First-principles data

Calculations on rocksalt lutetium(III) nitride with HSEsol yield a unit-cell volume of 105.1 Å³ and a number of atoms in the cell of 8.